DFT-r2SCAN run on In5Sn in R32 finished: real part of the dielectric function at 633 nm = -43, ε″(633 nm) = 14
DFT-r2SCAN run on zinc-blende ZnSe in F-43m, N on Se's site next to N on Se's site (remark: the host may rearrange around N_Se–N_Se(+2)) finished: triple donor level (2+/3+) above Ev = 0.07 eV, transition level (2-/2+) above Ev = 0.47 eV